{"compound": "CdAlAsSe", "space_group": "R3m", "system": "for T = 300 K", "method": "r2SCAN+rVV10", "cubic forces at classical thermal displacements percent of harmonic": 19, "four phonon percent of heat carrying phonons scattering": 18, "tunnelling percent of conductivity": 0.00}
{"compound": "BaSrCa2Te4", "space_group": "P2/m", "system": "at 300 K", "method": "r2SCAN+rVV10", "cubic forces at classical thermal displacements percent of harmonic": 20, "four phonon percent of heat carrying phonons scattering": 10, "tunnelling percent of conductivity": 3}
{"compound": "Cu₂InAlS₄", "space_group": "I4̄2m", "system": "for T = 300 K", "method": "r²SCAN", "cubic forces at classical thermal displacements percent of harmonic": 21, "four phonon percent of heat carrying phonons scattering": 16, "tunnelling percent of conductivity": 2}
{"compound": "K2SiAs2", "space_group": "Ibam", "system": "at 600 K", "method": "r2SCAN+rVV10", "cubic forces at classical thermal displacements percent of harmonic": 29, "four phonon percent of heat carrying phonons scattering": 19, "tunnelling percent of conductivity": 16}
{"compound": "cubic ZnIn₂S₄", "space_group": "Fd3̄m", "system": "for T = 300 K", "method": "r²SCAN", "cubic forces at classical thermal displacements percent of harmonic": 18, "four phonon percent of heat carrying phonons scattering": 9, "tunnelling percent of conductivity": 6}
{"compound": "KErO₂", "space_group": "R3̄m", "system": "for T = 600 K", "method": "r²SCAN", "cubic forces at classical thermal displacements percent of harmonic": 26, "four phonon percent of heat carrying phonons scattering": 15, "tunnelling percent of conductivity": 5}
{"compound": "Ba₂CuZn₂P₃", "space_group": "P6₃/mmc", "system": "for T = 300 K", "method": "r²SCAN", "cubic forces at classical thermal displacements percent of harmonic": 24, "four phonon percent of heat carrying phonons scattering": 8, "tunnelling percent of conductivity": 3}
{"compound": "GaCrS₃", "space_group": "C2/c", "system": "for T = 300 K", "method": "r²SCAN", "cubic forces at classical thermal displacements percent of harmonic": 16, "four phonon percent of heat carrying phonons scattering": 11, "tunnelling percent of conductivity": 3}
{"compound": "BiMgCo₃O₈", "space_group": "R3̄m", "system": "for T = 600 K", "method": "r2SCAN+U", "cubic forces at classical thermal displacements percent of harmonic": 18, "four phonon percent of heat carrying phonons scattering": 6, "tunnelling percent of conductivity": 3}
{"compound": "CdGaAsS", "space_group": "R3m", "system": "at 600 K", "method": "r²SCAN", "cubic forces at classical thermal displacements percent of harmonic": 26, "four phonon percent of heat carrying phonons scattering": 26, "tunnelling percent of conductivity": 1}
{"compound": "In3AsP2", "space_group": "Cc", "system": "at 300 K", "method": "r2SCAN+rVV10", "cubic forces at classical thermal displacements percent of harmonic": 18, "four phonon percent of heat carrying phonons scattering": 28}
{"compound": "Sr₂AgSbO₆", "space_group": "P2₁/c", "system": "for T = 600 K", "method": "r²SCAN", "cubic forces at classical thermal displacements percent of harmonic": 24, "four phonon percent of heat carrying phonons scattering": 18, "tunnelling percent of conductivity": 24}
{"compound": "antiperovskite Ca₃BiN", "space_group": "Pm3̄m", "system": "for T = 300 K", "method": "r²SCAN", "cubic forces at classical thermal displacements percent of harmonic": 14, "four phonon percent of heat carrying phonons scattering": 8, "tunnelling percent of conductivity": 5}
{"compound": "CaSiP2", "space_group": "P41212", "system": "at 300 K", "method": "r²SCAN", "cubic forces at classical thermal displacements percent of harmonic": 17, "four phonon percent of heat carrying phonons scattering": 6, "tunnelling percent of conductivity": 20}
{"compound": "ErMoO₄F", "space_group": "P2₁/c", "system": "for T = 300 K", "method": "r²SCAN", "cubic forces at classical thermal displacements percent of harmonic": 14, "four phonon percent of heat carrying phonons scattering": 14, "tunnelling percent of conductivity": 13}
{"compound": "CaRh₃B₂", "space_group": "P6/mmm", "system": "for T = 600 K", "method": "r²SCAN", "cubic forces at classical thermal displacements percent of harmonic": 22, "four phonon percent of heat carrying phonons scattering": 19, "tunnelling percent of conductivity": 4}
{"compound": "Sr₂CaTe₃", "space_group": "Immm", "system": "for T = 300 K", "method": "r2SCAN+rVV10", "cubic forces at classical thermal displacements percent of harmonic": 20, "four phonon percent of heat carrying phonons scattering": 11, "tunnelling percent of conductivity": 2}
{"compound": "CuPdP₂O₇", "space_group": "C2/c", "system": "for T = 300 K", "method": "r²SCAN", "cubic forces at classical thermal displacements percent of harmonic": 13, "four phonon percent of heat carrying phonons scattering": 22, "tunnelling percent of conductivity": 6}
{"compound": "GaTe", "space_group": "R3̄m", "system": "for T = 300 K", "method": "r2SCAN+rVV10", "cubic forces at classical thermal displacements percent of harmonic": 18, "four phonon percent of heat carrying phonons scattering": 11, "tunnelling percent of conductivity": 0.00}
{"compound": "MgMn₂(PO₄)₂", "space_group": "P1̄", "system": "for T = 600 K", "method": "r2SCAN+U", "cubic forces at classical thermal displacements percent of harmonic": 19, "four phonon percent of heat carrying phonons scattering": 15, "tunnelling percent of conductivity": 23}
{"compound": "La₃AgSnSe₇", "space_group": "P6₃", "system": "for T = 600 K", "method": "r2SCAN+rVV10", "cubic forces at classical thermal displacements percent of harmonic": 27, "four phonon percent of heat carrying phonons scattering": 13, "tunnelling percent of conductivity": 30}
{"compound": "GdGaO₃", "space_group": "Pnma", "system": "for T = 300 K", "method": "r²SCAN", "cubic forces at classical thermal displacements percent of harmonic": 14, "four phonon percent of heat carrying phonons scattering": 5, "tunnelling percent of conductivity": 7}
{"compound": "Sr₃TiGe₂O₉", "space_group": "P3̄m1", "system": "for T = 600 K", "method": "r²SCAN", "cubic forces at classical thermal displacements percent of harmonic": 19, "four phonon percent of heat carrying phonons scattering": 16, "tunnelling percent of conductivity": 27}
{"compound": "Bi₂MgO₄", "space_group": "C2/m", "system": "for T = 300 K", "method": "r²SCAN", "cubic forces at classical thermal displacements percent of harmonic": 16, "four phonon percent of heat carrying phonons scattering": 11, "tunnelling percent of conductivity": 8}
{"compound": "6H-CdI₂", "space_group": "P3̄m1", "system": "for T = 300 K", "method": "r2SCAN+rVV10", "cubic forces at classical thermal displacements percent of harmonic": 25, "four phonon percent of heat carrying phonons scattering": 10, "tunnelling percent of conductivity": 10}
{"compound": "Ca3RuO6", "space_group": "R-3", "system": "at 600 K", "method": "r²SCAN", "cubic forces at classical thermal displacements percent of harmonic": 23, "four phonon percent of heat carrying phonons scattering": 7, "tunnelling percent of conductivity": 18}
{"compound": "Ba4BiAsO", "space_group": "I4mm", "system": "at 300 K", "method": "r2SCAN+rVV10", "cubic forces at classical thermal displacements percent of harmonic": 19, "four phonon percent of heat carrying phonons scattering": 18, "tunnelling percent of conductivity": 16}
{"compound": "Ba2ErRuO6", "space_group": "Fm-3m", "system": "at 600 K", "method": "r²SCAN", "cubic forces at classical thermal displacements percent of harmonic": 22, "four phonon percent of heat carrying phonons scattering": 22, "tunnelling percent of conductivity": 11}
{"compound": "IrSbS₄", "space_group": "C2/m", "system": "for T = 300 K", "method": "r2SCAN+rVV10", "cubic forces at classical thermal displacements percent of harmonic": 13, "four phonon percent of heat carrying phonons scattering": 4, "tunnelling percent of conductivity": 0.00}
{"compound": "BaAlGeH", "space_group": "P3m1", "system": "for T = 600 K", "method": "r²SCAN", "cubic forces at classical thermal displacements percent of harmonic": 28, "tunnelling percent of conductivity": 2}
{"compound": "TbCuB₅O₁₀", "space_group": "Ibam", "system": "for T = 600 K", "method": "r²SCAN", "cubic forces at classical thermal displacements percent of harmonic": 18, "four phonon percent of heat carrying phonons scattering": 22, "tunnelling percent of conductivity": 33}
{"compound": "Sc₂Se₃", "space_group": "C2/m", "system": "for T = 300 K", "method": "r²SCAN", "cubic forces at classical thermal displacements percent of harmonic": 18, "four phonon percent of heat carrying phonons scattering": 4, "tunnelling percent of conductivity": 4}